DFT results

K2PtO2 [Cmc21] was studied in r2SCAN meta-GGA, where its unit cell volume equals 334.9 Å³ and its number of atoms in the cell equals 20.
zirconium(IV) sulfide (ZrS2) [Pca21, No. 29] was studied in PET-OMat-S (machine-learned potential), where its unit cell volume equals 243.8 Å³ and its number of formula units Z equals 4.
Within MS2, AlTa2C MAX phase [P63/mmc, No. 194] is found to have a unit cell volume (8 atoms) of 113.1 Å³.
Within MS0, GaIrHfMg [F-43m, No. 216] is found to have a unit cell volume (16 atoms) of 261.5 Å³.
MgGa2Te4 [Fmm2] was studied in r2SCAN meta-GGA, where its unit cell volume (28 atoms) equals 905.3 Å³.
Within r2SCAN meta-GGA, PdLi2F4 [P21/c, No. 14] is found to have a unit cell volume of 149.5 Å³ and a number of atoms in the cell of 14.
Within HSE06 hybrid DFT, In2Mg2O5 [R3m, No. 160] is found to have a unit cell volume (hexagonal axes, Z = 3) of 347.8 Å³.
RhZrHf2 [P4/mmm, No. 123] was studied in PET-MAD-S 1.6 (machine-learned potential), where its unit cell volume equals 79.56 Å³, its number of formula units Z equals 1 and its volume per atom equals 19.89 Å³.